We ran r²SCAN+rVV10 on cubic CaNbO3 and found that its volume of the unit cell is 63.45 Å³ and its number of atoms in the cell is 5.
When Mg4VO5 (R-3m) is calculated with r²SCAN+U, the volume of the unit cell (hexagonal axes) is 566.4 Å³ and the number of formula units Z is 6.
We ran MACE-MPA-0 (machine-learned potential) on Cr4FeIr4 (Imm2) and found that its volume of the unit cell (Z = 2) is 236.4 Å³.
When CuAu-ordered AsGa2P is calculated with PBE+D3(BJ), the volume of the unit cell is 87.72 Å³ and the number of formula units Z is 1.
When VWCo2Si2 (Pmc21) is calculated with DFT-PBEsol, the volume of the unit cell is 143.7 Å³ and the number of atoms in the cell is 12.
We ran optPBE-vdW on Fe4Mn5Pd (P4/mmm) and found that its volume of the unit cell (10 atoms) is 119.9 Å³.
When H2ISc (P-3m1) is calculated with DFT-r2SCAN, the volume of the unit cell (8 atoms) is 125.9 Å³.
We ran DFT-PBEsol on MgPdZnZr (F-43m) and found that its volume of the unit cell is 271.1 Å³, its number of formula units Z is 4 and its volume per atom is 16.95 Å³.
We ran DFT-r2SCAN on BaAuZn2Ga (Imm2) and found that its volume of the unit cell is 224.3 Å³ and its number of formula units Z is 2.
We ran PET-OMat-S (machine-learned potential) on TaIrCu4 (F-43m) and found that its volume of the unit cell (24 atoms) is 308.8 Å³.
We ran PET-OMat-S (machine-learned potential) on MoW7 (P-4m2) and found that its volume of the unit cell is 131.0 Å³ and its number of formula units Z is 1.
When TaNbO5 (Pm) is calculated with DFT-PBE, the volume of the unit cell (Z = 1) is 98.03 Å³ and the volume per atom is 14.00 Å³.
When HfSn3Ta2 (Cmmm) is calculated with DFT-r2SCAN, the volume of the unit cell (Z = 6) is 803.9 Å³.
We ran DFT-PBEsol on ε-cobalt monosilicide and found that its volume of the unit cell (8 atoms) is 85.11 Å³.
When Ni3W (Pmmn) is calculated with DFT-PBEsol, the volume of the unit cell is 91.89 Å³ and the number of atoms in the cell is 8.
When chalcopyrite silver gallium telluride is calculated with DFT-PBE, the volume of the unit cell (Z = 4) is 506.3 Å³.